Calculated properties

Compound & Symmetry & Method & Result \\
\hline
monoclinic Cu$_2$(AsO$_4$)Cl & P2$_1$/m & r2SCAN+U & Cu 3d orbital occupancy per atom 9.2; DOS-weighted average of E − E$_{VBM}$ over occupied Cu 3d states -3.44 eV; As 4s orbital occupancy per atom 0.5; DOS-weighted average of E − E$_{VBM}$ over occupied As 4s states -9.04 eV; As 4p orbital occupancy per atom 1.2; DOS-weighted average of E − E$_{VBM}$ over occupied As 4p states -5.01 eV \\
orthorhombic V$_2$SiO$_4$ & Pnma & r2SCAN+U & V 3d orbital occupancy per atom 3.5; DOS-weighted average of E − E$_{VBM}$ over occupied V 3d states -1.22 eV; Si 3p orbital occupancy per atom 0.9; DOS-weighted average of E − E$_{VBM}$ over occupied Si 3p states -7.54 eV; O 2p orbital occupancy per atom 5.1; DOS-weighted average of E − E$_{VBM}$ over occupied O 2p states -6.00 eV \\
La6Pt4Sn & Cmcm & DFT (r2SCAN) & Sn 5s orbital occupancy per atom 1.4; centroid of the occupied Sn 5s PDOS (E$_F$ = 0) -6.88 eV; Sn 5p orbital occupancy per atom 3.0; centroid of the occupied Sn 5p PDOS (E$_F$ = 0) -1.39 eV \\
La6Bi2As3Te & C2/m & r2SCAN+rVV10 & La 5d orbital occupancy per atom 2.0; La 4f orbital occupancy per atom 0.2; centroid of the occupied La 4f PDOS (E$_F$ = 0) -1.86 eV; Bi 6s orbital occupancy per atom 1.6; centroid of the occupied Bi 6s PDOS (E$_F$ = 0) -10.47 eV; Bi 6p orbital occupancy per atom 3.7 \\
orthorhombic ordered Ti$_3$In$_{0.25}$Ga$_{0.75}$ & Pmmm & DFT (r2SCAN) & Ti 3d orbital occupancy per atom 2.9; centroid of the occupied Ti 3d PDOS (E$_F$ = 0) -1.30 eV; In 5s orbital occupancy per atom 1.2; centroid of the occupied In 5s PDOS (E$_F$ = 0) -6.56 eV; In 5p orbital occupancy per atom 2.8; centroid of the occupied In 5p PDOS (E$_F$ = 0) -2.52 eV \\
cubic SrPaF$_6$ & Fm-3m & DFT (r2SCAN) & Pa 6d orbital occupancy per atom 1.1; DOS-weighted average of E − E$_{VBM}$ over occupied Pa 6d states -7.16 eV; Pa 5f orbital occupancy per atom 1.7; DOS-weighted average of E − E$_{VBM}$ over occupied Pa 5f states -2.58 eV; F 2p orbital occupancy per atom 5.5; DOS-weighted average of E − E$_{VBM}$ over occupied F 2p states -6.51 eV \\
BaAg2ZnIn & Imm2 & DFT (r2SCAN) & Ba 5p orbital occupancy per atom 6.0; centroid of the occupied Ba 5p PDOS (E$_F$ = 0) -13.82 eV; Ag 4d orbital occupancy per atom 9.9; centroid of the occupied Ag 4d PDOS (E$_F$ = 0) -4.90 eV; Zn 3d orbital occupancy per atom 10; centroid of the occupied Zn 3d PDOS (E$_F$ = 0) -7.39 eV \\
triclinic La$_2$MnFeO$_6$ & P-1 & r2SCAN+U & La 5d orbital occupancy per atom 1.1; DOS-weighted average of E − E$_{VBM}$ over occupied La 5d states -4.33 eV; La 4f orbital occupancy per atom 0.2; DOS-weighted average of E − E$_{VBM}$ over occupied La 4f states -3.44 eV; Mn 3d orbital occupancy per atom 4.8; DOS-weighted average of E − E$_{VBM}$ over occupied Mn 3d states -5.16 eV \\
trigonal Rb$_2$Sc$_2$In$_2$O$_7$ & P-31m & DFT (r2SCAN) & In 5p orbital occupancy per atom 0.8; DOS-weighted average of E − E$_{VBM}$ over occupied In 5p states -2.44 eV; O 2p orbital occupancy per atom 5.0; DOS-weighted average of E − E$_{VBM}$ over occupied O 2p states -1.37 eV \\
Ba2Cu2ThTe5 & C2/m & r2SCAN+rVV10 & Ba 5p orbital occupancy per atom 6.0; DOS-weighted average of E − E$_{VBM}$ over occupied Ba 5p states -13.55 eV; Cu 3d orbital occupancy per atom 9.8; DOS-weighted average of E − E$_{VBM}$ over occupied Cu 3d states -2.27 eV; Th 6d orbital occupancy per atom 2.6; Th 5f orbital occupancy per atom 0.6 \\
rhombohedral PdAuS$_2$ & R-3m & DFT (r2SCAN) & Pd 4d orbital occupancy per atom 8.7; centroid of the occupied Pd 4d PDOS (E$_F$ = 0) -4.07 eV; Au 5d orbital occupancy per atom 9.5; centroid of the occupied Au 5d PDOS (E$_F$ = 0) -3.80 eV; S 3p orbital occupancy per atom 4.5; centroid of the occupied S 3p PDOS (E$_F$ = 0) -4.39 eV \\
Ba2Mg6AgGa & R-3m & DFT (r2SCAN) & Ba 5p orbital occupancy per atom 6.0; centroid of the occupied Ba 5p PDOS (E$_F$ = 0) -14.40 eV; Ag 4d orbital occupancy per atom 9.9; centroid of the occupied Ag 4d PDOS (E$_F$ = 0) -5.59 eV; Ga 4s orbital occupancy per atom 1.7; centroid of the occupied Ga 4s PDOS (E$_F$ = 0) -6.23 eV \\
monoclinic KTiSn$_2$Cl$_8$ & P2/m & r2SCAN+U+rVV10 & Sn 5p orbital occupancy per atom 1.3; Cl 3p orbital occupancy per atom 5.5; DOS-weighted average of E − E$_{VBM}$ over occupied Cl 3p states -2.97 eV \\
BaCaBr4 & P2/c & r2SCAN+rVV10 & Ba 5p orbital occupancy per atom 6.0; DOS-weighted average of E − E$_{VBM}$ over occupied Ba 5p states -11.11 eV; Br 4p orbital occupancy per atom 5.8; DOS-weighted average of E − E$_{VBM}$ over occupied Br 4p states -1.20 eV \\
orthorhombic LaFeO$_3$ & Pnma & r2SCAN+U & La 5d orbital occupancy per atom 1.2; DOS-weighted average of E − E$_{VBM}$ over occupied La 5d states -2.97 eV; La 4f orbital occupancy per atom 0.2; DOS-weighted average of E − E$_{VBM}$ over occupied La 4f states -2.08 eV; Fe 3d orbital occupancy per atom 5.7; DOS-weighted average of E − E$_{VBM}$ over occupied Fe 3d states -5.48 eV \\
tetragonal ordered Mg$_{0.2}$Zn$_{0.8}$Ni & P4/mmm & DFT (r2SCAN) & Ni 3d orbital occupancy per atom 9.1; centroid of the occupied Ni 3d PDOS (E$_F$ = 0) -1.77 eV; Zn 3d orbital occupancy per atom 10; centroid of the occupied Zn 3d PDOS (E$_F$ = 0) -7.42 eV \\
NiSnTe4 & P2/m & r2SCAN+rVV10 & Ni 3d orbital occupancy per atom 8.9; centroid of the occupied Ni 3d PDOS (E$_F$ = 0) -2.01 eV; Sn 5s orbital occupancy per atom 1.5; centroid of the occupied Sn 5s PDOS (E$_F$ = 0) -7.42 eV; Sn 5p orbital occupancy per atom 2.3; Te 5s orbital occupancy per atom 1.9 \\
monoclinic Sc$_2$Fe$_2$Si$_2$C & C2/m & DFT (r2SCAN) & Sc 3d orbital occupancy per atom 1.9; centroid of the occupied Sc 3d PDOS (E$_F$ = 0) -2.45 eV; Fe 3d orbital occupancy per atom 7.0; centroid of the occupied Fe 3d PDOS (E$_F$ = 0) -2.23 eV; Si 3p orbital occupancy per atom 3.1; centroid of the occupied Si 3p PDOS (E$_F$ = 0) -3.52 eV \\
monoclinic Li$_4$SnGeO$_6$ & C2 & DFT (r2SCAN) & Sn 5s orbital occupancy per atom 0.6; DOS-weighted average of E − E$_{VBM}$ over occupied Sn 5s states -5.84 eV; Sn 5p orbital occupancy per atom 0.9; DOS-weighted average of E − E$_{VBM}$ over occupied Sn 5p states -3.45 eV; Ge 4s orbital occupancy per atom 0.6; DOS-weighted average of E − E$_{VBM}$ over occupied Ge 4s states -6.75 eV \\
Ta3Au & P4/mmm & DFT (r2SCAN) & Ta 5d orbital occupancy per atom 4.1; centroid of the occupied Ta 5d PDOS (E$_F$ = 0) -2.12 eV; Au 5d orbital occupancy per atom 9.4; centroid of the occupied Au 5d PDOS (E$_F$ = 0) -5.54 eV \\
monoclinic Zr$_2$TeSe$_2$ & C2/c & DFT (r2SCAN) & Zr 4d orbital occupancy per atom 3.0; centroid of the occupied Zr 4d PDOS (E$_F$ = 0) -3.29 eV; Te 5s orbital occupancy per atom 1.7; centroid of the occupied Te 5s PDOS (E$_F$ = 0) -11.88 eV; Te 5p orbital occupancy per atom 4.4; centroid of the occupied Te 5p PDOS (E$_F$ = 0) -3.39 eV \\
infinite-layer LaNiO$_2$ & - & r2SCAN+U & O 2p orbital occupancy per atom 4.9; centroid of the occupied O 2p PDOS (E$_F$ = 0) -4.79 eV \\
monoclinic Yb$_2$LuBiO$_6$ & P2$_1$/c & DFT (r2SCAN) & O 2p orbital occupancy per atom 4.9; DOS-weighted average of E − E$_{VBM}$ over occupied O 2p states -2.82 eV \\
monoclinic Hf$_2$Se$_3$ & C2/m & DFT (r2SCAN) & Hf 5d orbital occupancy per atom 3.0; Se 4p orbital occupancy per atom 4.5; centroid of the occupied Se 4p PDOS (E$_F$ = 0) -4.61 eV \\
rhombohedral CaRhF$_6$ & R-3 & DFT (r2SCAN) & Rh 4d orbital occupancy per atom 6.6; DOS-weighted average of E − E$_{VBM}$ over occupied Rh 4d states -3.31 eV; F 2p orbital occupancy per atom 5.6; DOS-weighted average of E − E$_{VBM}$ over occupied F 2p states -3.66 eV \\
cubic Tl$_4$CaU$_3$O$_{12}$ & Im-3m & DFT (r2SCAN) & Tl 6s orbital occupancy per atom 1.8; DOS-weighted average of E − E$_{VBM}$ over occupied Tl 6s states -2.82 eV; Tl 6p orbital occupancy per atom 0.5; DOS-weighted average of E − E$_{VBM}$ over occupied Tl 6p states -2.86 eV; U 6d orbital occupancy per atom 1.8; DOS-weighted average of E − E$_{VBM}$ over occupied U 6d states -3.76 eV \\
triclinic C$_{11}$H$_{12}$Cl$_3$NO$_3$ & P-1 & r2SCAN+rVV10 & N 2p orbital occupancy per atom 3.8; DOS-weighted average of E − E$_{VBM}$ over occupied N 2p states -4.98 eV; Cl 3p orbital occupancy per atom 5.0; DOS-weighted average of E − E$_{VBM}$ over occupied Cl 3p states -2.98 eV \\
triclinic C$_5$H$_8$O$_3$S & P-1 & r2SCAN+rVV10 & S 3p orbital occupancy per atom 1.6; DOS-weighted average of E − E$_{VBM}$ over occupied S 3p states -6.61 eV \\
CsCrO3Cl & Pnma & DFT (r2SCAN) & Cs 5p orbital occupancy per atom 6.0; DOS-weighted average of E − E$_{VBM}$ over occupied Cs 5p states -5.47 eV; Cr 3d orbital occupancy per atom 4.0; DOS-weighted average of E − E$_{VBM}$ over occupied Cr 3d states -3.19 eV; Cl 3p orbital occupancy per atom 5.4; DOS-weighted average of E − E$_{VBM}$ over occupied Cl 3p states -1.69 eV \\
orthorhombic Rb$_3$AlSb$_2$ & Ibam & r2SCAN+rVV10 & Rb 4p orbital occupancy per atom 6.0; DOS-weighted average of E − E$_{VBM}$ over occupied Rb 4p states -12.24 eV; Al 3p orbital occupancy per atom 2.0; Sb 5s orbital occupancy per atom 1.6; DOS-weighted average of E − E$_{VBM}$ over occupied Sb 5s states -8.27 eV; Sb 5p orbital occupancy per atom 4.3 \\
orthorhombic NdPdGa & Pnma & DFT (r2SCAN) & Nd 5d orbital occupancy per atom 2.1; centroid of the occupied Nd 5d PDOS (E$_F$ = 0) -2.39 eV; Pd 4d orbital occupancy per atom 9.2; centroid of the occupied Pd 4d PDOS (E$_F$ = 0) -3.47 eV; Ga 4s orbital occupancy per atom 1.2; centroid of the occupied Ga 4s PDOS (E$_F$ = 0) -6.50 eV \\
monoclinic NaTl$_2$InBr$_4$ & P2/m & r2SCAN+rVV10 & Tl 6s orbital occupancy per atom 1.9; DOS-weighted average of E − E$_{VBM}$ over occupied Tl 6s states -4.98 eV; Tl 6p orbital occupancy per atom 0.8; In 5s orbital occupancy per atom 1.9; DOS-weighted average of E − E$_{VBM}$ over occupied In 5s states -2.93 eV; In 5p orbital occupancy per atom 0.9 \\